Calculated properties

formula, space group, method, largest magnetic moment from the spin density integrated over an atomic sphere [μ_B], energy difference E_non-AM − E_AM between the most stable non-altermagnetic and altermagnetic orders [meV per magnetic atom]
CuMn10Ge5, I422, r2SCAN, 3.58, -27